First-principles data

PtSe2O5 (No. 15) / r2SCAN+rVV10 / formation energy per atom: -0.67 eV per atom
Rb4CdSb2 (No. 166) / r2SCAN+rVV10 / formation energy per atom: -0.52 eV per atom
ZrGaSe (No. 129) / HSE06 (remark: doubtful: it includes the strain energy of another functional's geometry) / formation energy per atom: -1.08 eV per atom
ZrCuGa5 (No. 123) / r2SCAN / formation energy per atom: -0.26 eV per atom
La5In2 (No. 15) / r2SCAN / formation energy per atom: -0.39 eV per atom
B2 LuPd / OFR2 / formation energy per atom: -0.91 eV per atom
LiScS2 (No. 156) / vdW-DF2 / formation energy per atom: -1.98 eV per atom
Ba12SrCa6 (No. 148) / r2SCAN / formation energy per atom: 0.04 eV per atom
Na2PbRhF8 (No. 10) / r2SCAN / formation energy per atom: -2.39 eV per atom
KAgZnBr4 (No. 11) / r2SCAN+rVV10 / formation energy per atom: -1.11 eV per atom
Ir2O3F (P-1) / r2SCAN / formation energy per atom: -0.99 eV per atom
Ga2Bi2SeS (P2/m), 2 + 2 superlattice / MS0 (remark: doubtful: it includes the strain energy of another functional's geometry) / formation energy per atom: -0.30 eV per atom